First-principles data

| formula | symmetry | theory | anisotropy field B_a [T] | dimensionless magnetic hardness (κ) | upper bound on (BH)_max [kJ/m³] | spin part of the magnetisation [T] |
|---|---|---|---|---|---|---|
| intermetallic HfTa₄Fe₅ | P4/mmm, tetragonal | r2SCAN + SOC | 12 | 4.29 | 22 | 0.33 |